Simulation summary

We ran r²SCAN+rVV10 on Rb3Sc2CrTe6 in No. 12 and found that its average net Bader charge per Rb atom is 0.76 e, its average net Bader charge per Sc atom is 1.72 e, its average net Bader charge per Cr atom is 1.09 e and its average net Bader charge per Te atom is -1.13 e.